Simulation summary

HfNb2C2 (space group R-3m, no. 166), spin-orbit: if heavy by the Boltzmann equation for a metal (r2SCAN, scaled by Ziman's formula, with PBEsol's spin-orbit correction) → resistivity due to phonon scattering at 77 K, calculated with Ziman's formula 1.62 micro-ohm cm